Simulation summary

Task: estimate the r2SCAN result for MgZnO2 in I-42d, no. 122.
Answer: clamped-ion permittivity ε_∞ computed with the r2SCAN functional 3.43